Computed values

We ran DFT (r2SCAN) on Cu2PNS2 in Cmc21 and found that its cell volume is 341.3 Å³ and its number of atoms in the cell is 24.
When Sc2HgNaTe4 in P4/mmm is calculated with DFT-PBE, the unit cell volume is 222.8 Å³ and the number of atoms in the cell is 8.
We ran DFT-PBE on ordered InAs0.5Sb0.5 in P-4m2 and found that its unit cell volume is 103.8 Å³ and its number of atoms in the cell is 4.
When Sb2Se2Te in R-3m is calculated with MACE-MPA-0+D3(BJ) (machine-learned potential), the cell volume V (hexagonal axes) is 418.1 Å³ and the number of formula units Z is 3.
We ran DFT-PBEsol on Ti4CrMoCo2 in P4/mmm and found that its volume of the unit cell (8 atoms) is 108.1 Å³ and its volume per atom is 13.51 Å³.
We ran DFT (r2SCAN) on Lu2Nb3N in P4/nmm and found that its volume of the conventional unit cell is 431.5 Å³ and its number of formula units Z is 4.
We ran DFT-PBEsol on Ga2SiTe in I-42d and found that its unit-cell volume (Z = 4) is 408.0 Å³.
We ran DFT-PBEsol on Mn3Fe2Ni2 in Imm2 (remark: doubtful) and found that its unit cell volume is 147.7 Å³ and its number of atoms in the cell is 14.
When AgRh2Ru in P3m1 is calculated with DFT (r2SCAN), the volume of the unit cell (Z = 1) is 58.14 Å³ and the volume per atom is 14.54 Å³.
We ran DFT (LDA) on B2NP in P-6m2 and found that its cell volume is 46.28 Å³, its number of atoms in the cell is 4 and its volume per atom is 11.57 Å³.
When NiIrCoAl in Pmmm is calculated with DFT (r2SCAN) (remark: doubtful), the unit-cell volume (4 atoms) is 49.33 Å³.
When γ-lithium aluminum oxide is calculated with DFT-PBE, the unit cell volume (16 atoms) is 171.7 Å³.